cubic BeTe(110) covered by cubic GaAs(110) by r2SCAN+rVV10 → ideal work of separation 1.41 J/m2, shortest nearest-neighbor distance across the interface 2.22 Å, interfacial dipole shift 0.103 eV
cubic Rb₂SnCl₆(100) covered by tetragonal ZnP₂(001) by r2SCAN+rVV10 → ideal work of separation 0.218 J/m2, shortest nearest-neighbor distance across the interface 2.64 Å, interfacial dipole shift 1.28 eV
trigonal ZrS₂(0001) covered by cubic GaSb(100) by r2SCAN+rVV10 → ideal work of separation 0.32 J/m2, shortest nearest-neighbor distance across the interface 2.46 Å, interfacial dipole shift -0.82 eV
cubic TiW(100) [bcc (100)] covered by cubic LaS(100) by r2SCAN+rVV10 → ideal work of separation 1.73 J/m2, shortest nearest-neighbor distance across the interface 2.50 Å, interfacial contact potential -1.75 eV
Pm-3m YZn(110) on P-3m1 CaO2H2(0001) by r2SCAN+rVV10 (remark: this method failed a lab check: work of separation) → ideal work of separation 0.974 J/m2
Al(111) on Nb2O5(111) (B-type pentoxide structure) by r2SCAN+rVV10 (remark: this method failed its lab check) → ideal work of separation 1.04 J/m2, interfacial work of adhesion (bounded above by 2γ of the metal) 1.04 J/m2, Young's contact angle 90 deg
cubic SrS(100) covered by cubic TiPtGe(100) by r2SCAN+rVV10 → ideal work of separation 1.44 J/m2, shortest nearest-neighbor distance across the interface 2.72 Å, interfacial dipole shift 2.49 eV
P63/mmc Pr(0001) on Fm-3m CaO(100) by r2SCAN+rVV10 (remark: this method failed a lab check: work of separation) → ideal work of separation 0.76 J/m2
I4/mmm Sr2TiO4(001) on P-3m1 CaMg2Sb2(0001) by r2SCAN+rVV10 → ideal work of separation 1.23 J/m2, shortest nearest-neighbor distance across the interface 1.94 Å, interfacial dipole shift -2.51 eV
orthorhombic Ca₂SnO₄(010) covered by cubic RbF(100) by r2SCAN+rVV10 → ideal work of separation 0.703 J/m2, shortest nearest-neighbor distance across the interface 2.31 Å, interfacial dipole shift -1.51 eV
P63/mmc Hf(0001) on Pm-3n V3Ge(110) by r2SCAN+rVV10 → ideal work of separation 4.34 J/m2, shortest nearest-neighbor distance across the interface 2.50 Å, interfacial contact potential 0.80 eV
rhombohedral Ba₃W₂O₉(011̄2) covered by cubic CoSi₂(110) by r2SCAN+rVV10 (remark: this method failed a lab check: work of separation) → ideal work of separation 0.764 J/m2
W(110) (Im3̄m) covered by orthorhombic SrSn(010) by r2SCAN+rVV10 → ideal work of separation 1.83 J/m2, shortest nearest-neighbor distance across the interface 2.79 Å, interfacial contact potential -2.88 eV
cubic Si(100) covered by trigonal CaMg₂Sb₂(0001) by r2SCAN+rVV10 → ideal work of separation 1.19 J/m2, shortest nearest-neighbor distance across the interface 2.63 Å, interfacial dipole shift -1.60 eV
orthorhombic Cs₂S₃(110) covered by hexagonal CdS(101̄0) by r2SCAN+rVV10 → ideal work of separation 0.478 J/m2, shortest nearest-neighbor distance across the interface 2.58 Å, interfacial dipole shift 2.06 eV
cubic BeSe(110) covered by tetragonal CuGaS₂(110) by r2SCAN+rVV10 → ideal work of separation 1.40 J/m2, shortest nearest-neighbor distance across the interface 2.06 Å, interfacial dipole shift 0.0281 eV